Simulation summary

We ran HISS on cubic TaMn₄Ru (space group F4̄3m, no. 216) and found that its lowest optical phonon at the zone centre (negative if imaginary) is 141.9 cm⁻¹.